DFT results

HfZr$_{3}$S$_{8}$ (space group R$\bar{3}$m) by DFT-PBE → cell volume (hexagonal axes) 695.0 Å³, number of formula units Z 3, volume per atom 19.30 Å³
D023-ZrGa$_{3}$ (space group I4/mmm) by DFT (r2SCAN) → unit-cell volume (16 atoms) 272.6 Å³
HfGeO4 (space group P-4m2) by PBE+U → cell volume 65.61 Å³, number of formula units Z 1
Ho$_{3}$CoO$_{6}$ (space group Cmc2$_{1}$) by r2SCAN+U → cell volume V 518.4 Å³, number of formula units Z 4, volume per atom 12.96 Å³